hybrid DFT (HSE06) gives NaLi3FeH6 in R-3m, rhombohedral a computed E_g (direct) of 3.94 eV and a computed band gap in the presence of spin-orbit coupling of 3.69 eV.
DFT (PBEsol) gives Fe8SnSe18 in C2/c, monoclinic a cell volume per atom of 16.9 Å³/atom.
PET-MAD-S 1.6 (machine-learned potential) gives ordered Au2AgZn0.5Cd0.5 in I4/mmm, tetragonal (+3% uniaxial strain parallel to [110]) a min. optical phonon freq. at Γ (imag. as negative) of 47.18 cm⁻¹.
r2SCAN with HSE06 band edges gives Li on the Ca site (Li_{Ca}) in Li4Ca(BO3)2 in Pnnm, orthorhombic (remark: further charges may be stable) a number of unpaired electrons (q = 0) of 1 and a number of unpaired electrons (q = -1) of 0.00.